Simulation summary

compound  symmetry  theory  cell volume V [Å³]  number of atoms in the cell
Mg₃ZnS₂Te₂  Pmm2, no. 25  OFR2  208.6  8